Simulation summary

C₈H₁₆N₂NiS₂ [C2/c] by r²SCAN+rVV10 shifted to the HSE06 gap → direct absorption onset at α = 1 μm⁻¹ 3.71 eV, calculated absorption onset relative to the band gap 0.06 eV, direct absorption onset at α = 10 μm⁻¹ 4.90 eV, coefficient of direct absorption for 589 nm light 0.00 per μm, ideal PCE at 0.5 μm absorber thickness (direct transitions only) 0.4 %
Sr₂Nb₂O₇ [C2/m] by r²SCAN shifted to the HSE06 gap → direct absorption onset at α = 1 μm⁻¹ 5.81 eV, calculated absorption onset relative to the band gap 0.21 eV, direct absorption onset at α = 10 μm⁻¹ 5.86 eV, coefficient of direct absorption for 589 nm light 0.00 per μm, ideal PCE at 0.5 μm absorber thickness (direct transitions only) 0.0 %
BaYAgO3 [P21/m] by r²SCAN shifted to the HSE06 gap → direct absorption onset at α = 1 μm⁻¹ 3.77 eV, calculated absorption onset relative to the band gap 0.30 eV, direct absorption onset at α = 10 μm⁻¹ 4.13 eV, coefficient of direct absorption for 589 nm light 0.00 per μm, ideal PCE at 0.5 μm absorber thickness (direct transitions only) 0.3 %
YAc₂MoO₆ [P2₁/c] by r²SCAN+U shifted to the HSE06 gap → direct absorption onset at α = 1 μm⁻¹ 3.37 eV, calculated absorption onset relative to the band gap 0.28 eV, direct absorption onset at α = 10 μm⁻¹ 5.28 eV, coefficient of direct absorption for 589 nm light 0.00 per μm, ideal PCE at 0.5 μm absorber thickness (direct transitions only) 1.8 %